According to HSE06 with spin–orbit coupling, shandite-type Co<sub>3</sub>InS<sub>2</sub>Sn has a S<sub>a</sub> (undoped, 600 K) of 365 μV K⁻¹, a S<sub>a</sub> (undoped, 900 K) of 225 μV K⁻¹, a S<sub>c</sub> (undoped, 600 K) of 360 μV K⁻¹ and a S<sub>c</sub> (undoped, 900 K) of 274 μV K⁻¹.

At the HSE06 with spin–orbit coupling level, Se<sub>2</sub>Sn (space group R-3m) shows a thermopower S (undoped, T = 600 K) of -336 μV K⁻¹ and a thermopower S (undoped, T = 900 K) of -244 μV K⁻¹.

According to HSE06 with spin–orbit coupling, Ca<sub>2</sub>NSbSr (space group P4/mmm) has a S<sub>a</sub> (undoped, 900 K) of -14 μV K⁻¹, a S<sub>c</sub> (undoped, 600 K) of -158 μV K⁻¹ and a S<sub>c</sub> (undoped, 900 K) of -124 μV K⁻¹.

At the r²SCAN with spin–orbit coupling level, BaBi<sub>2</sub>O<sub>5</sub> (space group Cmcm) (remark: The undoped crystal's own electrons and holes change the coefficient by 10 μV/K or more up to 10²⁰ per cm³ at 300 K, up to 10²¹ at 600 K and up to 10²¹ at 900 K, and the second set's often at heavier doping and lower temperature too. Those values, of which some even have their sign reversed, hang on the overlap, and on giving electrons and holes the same relaxation time. r2SCAN can close a real gap. HSE06 gives these bands no gap) shows a S<sub>a</sub> (undoped, 300 K) of 53 μV K⁻¹, a S<sub>a</sub> (undoped, 600 K) of 58 μV K⁻¹, a S<sub>a</sub> (undoped, 900 K) of 51 μV K⁻¹, a Seebeck tensor component S<sub>bb</sub> at 300 K without doping of -50 μV K⁻¹, a Seebeck tensor component S<sub>bb</sub> at 600 K without doping of -33 μV K⁻¹ and a Seebeck tensor component S<sub>bb</sub> at 900 K without doping of -29 μV K⁻¹.

According to r²SCAN with spin–orbit coupling, ordered GeTe<sub>0.5</sub>Se<sub>0.5</sub> (space group Pmc2<sub>1</sub>) (remark: The undoped crystal's own electrons and holes change the coefficient by 10 μV/K or more up to 10¹⁹ per cm³ at 600 K and up to 10²⁰ at 900 K, and the second set's often at heavier doping and lower temperature too. Those values hang on the gap, and on giving electrons and holes the same relaxation time. r2SCAN usually makes a gap too narrow. HSE06 gives these bands a gap of 0.36 eV) has a S<sub>a</sub> (undoped, 300 K) of 120 μV K⁻¹, a S<sub>a</sub> (undoped, 600 K) of 92 μV K⁻¹, a S<sub>a</sub> (undoped, 900 K) of 83 μV K⁻¹, a Seebeck tensor component S<sub>bb</sub> at 300 K without doping of 74 μV K⁻¹, a Seebeck tensor component S<sub>bb</sub> at 600 K without doping of 71 μV K⁻¹ and a Seebeck tensor component S<sub>bb</sub> at 900 K without doping of 60 μV K⁻¹.

At the HSE06 with spin–orbit coupling level, Bi<sub>4</sub>Mg<sub>5</sub>Sr (space group P-3m1) shows a thermopower S (undoped, T = 600 K) of -85 μV K⁻¹ and a thermopower S (undoped, T = 900 K) of -80 μV K⁻¹.

According to r²SCAN with spin–orbit coupling, Ag2HgSiTe3Se (space group Cm) (remark: The undoped crystal's own electrons and holes change the coefficient by 10 μV/K or more up to 10¹⁸ per cm³ at 600 K and up to 10¹⁹ at 900 K, and the second set's often at heavier doping and lower temperature too. Those values, of which some even have their sign reversed, hang on the gap, and on giving electrons and holes the same relaxation time. r2SCAN usually makes a gap too narrow. HSE06 gives these bands a gap of 0.83 eV) has a Seebeck coefficient along the most conductive principal axis at 300 K without doping of -116 μV K⁻¹, a Seebeck coefficient along the most conductive principal axis at 600 K without doping of -160 μV K⁻¹, a Seebeck coefficient along the most conductive principal axis at 900 K without doping of -184 μV K⁻¹, a S (undoped, second-best conducting axis, 300 K) of -203 μV K⁻¹, a S (undoped, second-best conducting axis, 600 K) of -205 μV K⁻¹ and a S (undoped, second-best conducting axis, 900 K) of -231 μV K⁻¹.

According to r²SCAN with spin–orbit coupling, PdSiSe3 (space group C2/m) (remark: The undoped crystal's own electrons and holes change the coefficient by 10 μV/K or more up to 10¹⁸ per cm³ at 900 K, and the second set's often at heavier doping and lower temperature too. Those values hang on the gap, and on giving electrons and holes the same relaxation time. r2SCAN usually makes a gap too narrow) has a Seebeck coefficient along the most conductive principal axis at 600 K without doping of -836 μV K⁻¹, a Seebeck coefficient along the most conductive principal axis at 900 K without doping of -578 μV K⁻¹, a S (undoped, second-best conducting axis, 600 K) of -662 μV K⁻¹ and a S (undoped, second-best conducting axis, 900 K) of -477 μV K⁻¹.

According to r²SCAN with spin–orbit coupling, GeRuTi (space group Ima2) (remark: The undoped crystal's own electrons and holes change the coefficient by 10 μV/K or more up to 10²¹ per cm³ at 300 K, up to 10²¹ at 600 K and up to 10²¹ at 900 K, and the second set's often at heavier doping and lower temperature too. Those values, of which some even have their sign reversed, hang on the overlap, and on giving electrons and holes the same relaxation time. HSE06 gives these bands no gap) has a S<sub>a</sub> (undoped, 300 K) of -5 μV K⁻¹, a S<sub>a</sub> (undoped, 600 K) of -12 μV K⁻¹, a S<sub>a</sub> (undoped, 900 K) of -18 μV K⁻¹, a Seebeck tensor component S<sub>bb</sub> at 300 K without doping of -2 μV K⁻¹, a Seebeck tensor component S<sub>bb</sub> at 600 K without doping of -1 μV K⁻¹ and a Seebeck tensor component S<sub>bb</sub> at 900 K without doping of -2 μV K⁻¹.

According to HSE06 with spin–orbit coupling, MoTe2 (space group P-6m2) has a thermopower S (undoped, T = 600 K) of -264 μV K⁻¹ and a thermopower S (undoped, T = 900 K) of -200 μV K⁻¹.

According to r²SCAN with spin–orbit coupling, Bi<sub>2</sub>Li<sub>3</sub>Y (space group P-3m1) (remark: The undoped crystal's own electrons and holes change the coefficient by 10 μV/K or more up to 10²⁰ per cm³ at 300 K, up to 10²⁰ at 600 K and up to 10²⁰ at 900 K, and the second set's often at heavier doping and lower temperature too. Those values, of which some even have their sign reversed, hang on the overlap, and on giving electrons and holes the same relaxation time. r2SCAN can close a real gap. HSE06 gives these bands no gap) has a thermopower S (undoped, T = 300 K) of -18 μV K⁻¹, a thermopower S (undoped, T = 600 K) of -25 μV K⁻¹ and a thermopower S (undoped, T = 900 K) of -24 μV K⁻¹.

At the r²SCAN with spin–orbit coupling level, ordered Hg<sub>0.5</sub>Zn<sub>0.5</sub>Te (space group Pmn2<sub>1</sub>) (remark: The undoped crystal's own electrons and holes change the coefficient by 10 μV/K or more up to 10¹⁸ per cm³ at 600 K and up to 10¹⁹ at 900 K, and the second set's often at heavier doping and lower temperature too. Those values, of which some even have their sign reversed, hang on the gap, and on giving electrons and holes the same relaxation time. r2SCAN usually makes a gap too narrow. HSE06 gives these bands a gap of 0.72 eV) shows a thermopower S (undoped, T = 300 K) of -376 μV K⁻¹, a thermopower S (undoped, T = 600 K) of -228 μV K⁻¹ and a thermopower S (undoped, T = 900 K) of -167 μV K⁻¹.

According to HSE06 with spin–orbit coupling, LiNSr (space group P4<sub>2</sub>/mmc) has a thermopower S (undoped, T = 600 K) of -705 μV K⁻¹ and a thermopower S (undoped, T = 900 K) of -503 μV K⁻¹.

According to r²SCAN with spin–orbit coupling, Cu2CdGeTe4 (space group I-42m) (remark: The undoped crystal's own electrons and holes change the coefficient by 10 μV/K or more up to 10¹⁹ per cm³ at 300 K, up to 10²⁰ at 600 K and up to 10²⁰ at 900 K, and the second set's often at heavier doping and lower temperature too. Those values, of which some even have their sign reversed, hang on the gap, and on giving electrons and holes the same relaxation time. r2SCAN usually makes a gap too narrow. HSE06 gives these bands a gap of 0.48 eV) has a thermopower S (undoped, T = 300 K) of -48 μV K⁻¹, a thermopower S (undoped, T = 600 K) of -42 μV K⁻¹ and a thermopower S (undoped, T = 900 K) of -27 μV K⁻¹.

At the HSE06 with spin–orbit coupling level, Ag<sub>2</sub>GaInTe<sub>4</sub> (space group I-4) shows a S<sub>a</sub> (undoped, 600 K) of -518 μV K⁻¹, a S<sub>a</sub> (undoped, 900 K) of -332 μV K⁻¹, a S<sub>c</sub> (undoped, 600 K) of -499 μV K⁻¹ and a S<sub>c</sub> (undoped, 900 K) of -325 μV K⁻¹.

At the r²SCAN with spin–orbit coupling level, TlC3H2Se (space group P-1) shows a Seebeck coefficient along the most conductive principal axis at 900 K without doping of -638 μV K⁻¹, a S (undoped, second-best conducting axis, 900 K) of 508 μV K⁻¹ and a Seebeck coefficient S of the undoped material at 900 K along the principal axis of lowest conductivity of -20 μV K⁻¹.

According to r²SCAN with spin–orbit coupling, CaMg<sub>2</sub>P<sub>2</sub> (space group P-3m1) has a S<sub>a</sub> (undoped, 900 K) of -647 μV K⁻¹ and a S<sub>c</sub> (undoped, 900 K) of 638 μV K⁻¹.

According to r²SCAN with spin–orbit coupling, B-V2O5 (space group C2/c) has a thermopower S (undoped, T = 900 K) of -322 μV K⁻¹.

According to r²SCAN with spin–orbit coupling, CuSbSrTe<sub>3</sub> (space group P2<sub>1</sub>/m) (remark: The undoped crystal's own electrons and holes change the coefficient by 10 μV/K or more up to 10¹⁹ per cm³ at 600 K and up to 10²⁰ at 900 K, and the second set's often at heavier doping and lower temperature too. Those values, of which some even have their sign reversed, hang on the gap, and on giving electrons and holes the same relaxation time. r2SCAN usually makes a gap too narrow. HSE06 gives these bands a gap of 0.89 eV) has a thermopower S (undoped, T = 300 K) of -358 μV K⁻¹, a thermopower S (undoped, T = 600 K) of -157 μV K⁻¹ and a thermopower S (undoped, T = 900 K) of -93 μV K⁻¹.

At the r²SCAN with spin–orbit coupling level, BiS<sub>2</sub> (space group C2/m) (remark: The undoped crystal's own electrons and holes change the coefficient by 10 μV/K or more up to 10¹⁸ per cm³ at 900 K, and the second set's often at heavier doping and lower temperature too. Those values hang on the gap, and on giving electrons and holes the same relaxation time. r2SCAN usually makes a gap too narrow. HSE06 gives these bands a gap of 1.47 eV) shows a thermopower S (undoped, T = 600 K) of -316 μV K⁻¹ and a thermopower S (undoped, T = 900 K) of -207 μV K⁻¹.

According to HSE06 with spin–orbit coupling, N<sub>5</sub>NaTa<sub>3</sub> (space group Cmcm) has a thermopower S (undoped, T = 600 K) of 8 μV K⁻¹ and a thermopower S (undoped, T = 900 K) of 9 μV K⁻¹.

According to r²SCAN with spin–orbit coupling, LaSnZn (space group P6<sub>3</sub>/mmc) (remark: The undoped crystal's own electrons and holes change the coefficient by 10 μV/K or more up to 10²⁰ per cm³ at 300 K, up to 10²¹ at 600 K and up to 10²¹ at 900 K, and the second set's often at heavier doping and lower temperature too. Those values, of which some even have their sign reversed, hang on the overlap, and on giving electrons and holes the same relaxation time. r2SCAN can close a real gap. HSE06 gives these bands no gap) has a thermopower S (undoped, T = 300 K) of -23 μV K⁻¹, a thermopower S (undoped, T = 600 K) of -38 μV K⁻¹ and a thermopower S (undoped, T = 900 K) of -43 μV K⁻¹.

According to HSE06 with spin–orbit coupling, ordered Ba<sub>1.5</sub>Ca<sub>0.5</sub>Ge (space group Ibam) has a S<sub>c</sub> (undoped, 300 K) of -192 μV K⁻¹, a S<sub>c</sub> (undoped, 600 K) of -146 μV K⁻¹ and a S<sub>c</sub> (undoped, 900 K) of -111 μV K⁻¹.

According to HSE06 with spin–orbit coupling, ScSbTe3 (space group Pnma) has a S<sub>a</sub> (undoped, 600 K) of 201 μV K⁻¹, a S<sub>a</sub> (undoped, 900 K) of 86 μV K⁻¹, a Seebeck tensor component S<sub>bb</sub> at 600 K without doping of -257 μV K⁻¹, a Seebeck tensor component S<sub>bb</sub> at 900 K without doping of -145 μV K⁻¹ and a S<sub>c</sub> (undoped, 900 K) of -94 μV K⁻¹.

According to HSE06 with spin–orbit coupling, CuAu-I In<sub>0.5</sub>Al<sub>0.5</sub>As has a S<sub>a</sub> (undoped, 900 K) of -551 μV K⁻¹ and a S<sub>c</sub> (undoped, 900 K) of -418 μV K⁻¹.

At the r²SCAN with spin–orbit coupling level, NSSn (space group P2<sub>1</sub>/c) shows a Seebeck coefficient along the most conductive principal axis at 900 K without doping of -93 μV K⁻¹.

According to r²SCAN with spin–orbit coupling, BaNpO4(OH)·H2O (space group P-1) (remark: The undoped crystal's own electrons and holes change the coefficient by 10 μV/K or more up to 10¹⁸ per cm³ at 900 K, and the second set's often at heavier doping and lower temperature too. Those values hang on the gap, and on giving electrons and holes the same relaxation time. r2SCAN usually makes a gap too narrow. HSE06 gives these bands a gap of 3.18 eV; The holes are so heavy that they may hop rather than move in bands, which the calculation assumes) has a Seebeck coefficient along the most conductive principal axis at 900 K without doping of 798 μV K⁻¹, a S (undoped, second-best conducting axis, 900 K) of 804 μV K⁻¹ and a Seebeck coefficient S of the undoped material at 900 K along the principal axis of lowest conductivity of 784 μV K⁻¹.

At the r²SCAN with spin–orbit coupling level, monoclinic AuNb(PO4)2 (space group C2/m) (remark: The undoped crystal's own electrons and holes change the coefficient by 10 μV/K or more up to 10¹⁹ per cm³ at 900 K, and the second set's often at heavier doping and lower temperature too. Those values hang on the gap, and on giving electrons and holes the same relaxation time. r2SCAN usually makes a gap too narrow. HSE06 gives these bands a gap of 2.25 eV; The holes are so heavy that they may hop rather than move in bands, which the calculation assumes) shows a Seebeck coefficient along the most conductive principal axis at 900 K without doping of -844 μV K⁻¹, a S (undoped, second-best conducting axis, 900 K) of -791 μV K⁻¹ and a Seebeck coefficient S of the undoped material at 900 K along the principal axis of lowest conductivity of 661 μV K⁻¹.

At the r²SCAN with spin–orbit coupling level, AlGaSe<sub>2</sub>Te<sub>2</sub>Zn (space group P1) shows a Seebeck coefficient along the most conductive principal axis at 900 K without doping of 68 μV K⁻¹, a S (undoped, second-best conducting axis, 900 K) of -305 μV K⁻¹ and a Seebeck coefficient S of the undoped material at 900 K along the principal axis of lowest conductivity of -612 μV K⁻¹.

At the r²SCAN with spin–orbit coupling level, Au<sub>2</sub>S<sub>3</sub>Sn (space group Cmc2<sub>1</sub>) shows a S<sub>a</sub> (undoped, 900 K) of -132 μV K⁻¹, a Seebeck tensor component S<sub>bb</sub> at 900 K without doping of -526 μV K⁻¹ and a S<sub>c</sub> (undoped, 900 K) of 175 μV K⁻¹.

At the HSE06 with spin–orbit coupling level, AsBa<sub>2</sub>NZn (space group P2<sub>1</sub>/m) shows a thermopower S (undoped, T = 900 K) of 280 μV K⁻¹.

According to r²SCAN with spin–orbit coupling, BaCuN (space group C2/c) (remark: The undoped crystal's own electrons and holes change the coefficient by 10 μV/K or more up to 10²⁰ per cm³ at 300 K, up to 10²⁰ at 600 K and up to 10²¹ at 900 K, and the second set's often at heavier doping and lower temperature too. Those values, of which some even have their sign reversed, hang on the gap, and on giving electrons and holes the same relaxation time. r2SCAN can close a real gap. HSE06 gives these bands a gap of 0.55 eV) has a Seebeck coefficient along the most conductive principal axis at 300 K without doping of -44 μV K⁻¹, a Seebeck coefficient along the most conductive principal axis at 600 K without doping of -61 μV K⁻¹, a Seebeck coefficient along the most conductive principal axis at 900 K without doping of -62 μV K⁻¹, a S (undoped, second-best conducting axis, 300 K) of -44 μV K⁻¹, a S (undoped, second-best conducting axis, 600 K) of -64 μV K⁻¹ and a S (undoped, second-best conducting axis, 900 K) of -86 μV K⁻¹.